Computed values

| Formula | Space group | Method | Remark | Result |
|---|---|---|---|---|
| Na2TiCrS4 | P2/m | DFT-HSE06 | another spin order may be lower | magnetic moment per formula unit 4.0 μB |
| Fe3Co3Pd2Ni4 | Cm | DFT-PBEsol | another spin order may be lower | total magnetic moment 16.15 μB per formula unit |
| LiInMo2O8 | C2/c | DFT-r2SCAN | - | total magnetic moment 0.00 μB/formula unit |
| YIr4B4 | P42/nmc | DFT-r2SCAN | - | magnetic moment 0.00 μB/formula unit |
| HgVF4 | C2/m | r2SCAN+U | the magnetic order is undecided | magnetic moment 1.67 μB/formula unit |
| MnAu4 | I4/m | DFT-r2SCAN | - | magnetic moment 4.35 μB/formula unit |
| Ti2PSe2 | R-3m | r2SCAN+rVV10 | - | total spin moment 0.00 μB per formula unit |
| Cs2PbTiO4 | R-3m | DFT-r2SCAN | - | total spin moment 0.00 μB per formula unit |
| MgAl2Se4 | I-4 | r2SCAN+rVV10 | - | net magnetic moment per f.u. 0.00 Bohr magnetons |
| SrAuMnAs2 | I-4m2 | DFT-r2SCAN | another spin order may be lower | net moment 4.13 μB/formula unit |
| NaSbSe2 | Pm | DFT-r2SCAN | - | net magnetic moment per f.u. 0.00 Bohr magnetons |
| LaCoIn4 | Cmcm | DFT-PBE | - | total magnetic moment 0.00 μB/formula unit |
| NaThPd6 | P4/mmm | DFT-r2SCAN | - | magnetic moment per formula unit 0.00 μB |
| Fr2LiEuBr6 | Fm-3m | r2SCAN+rVV10 | - | net magnetic moment 0.00 μB/formula unit |
| Ti4NbCu3 | P4/mmm | MS1 | another spin order may be lower | total magnetic moment 2.74 μB/formula unit |
| TlVO3 | Pnma | r2SCAN+U+rVV10 | - | net magnetic moment per f.u. 0.00 Bohr magnetons |